| Formula | Symmetry | Theory | Result |
|---|---|---|---|
| tetragonal Ta5W4Ir | No. 123 | r²SCAN | unit cell volume (Z = 1) 166.9 Å³ |
| CuAs2Se | P3m1 | r2SCAN+rVV10 | unit cell volume 83.56 Å³; number of atoms in the cell 4 |